First-principles data

Ru3CoAl6 (P3m1, trigonal) by DFT (PBEsol) => unit cell volume (Z = 1) 148.0 Å³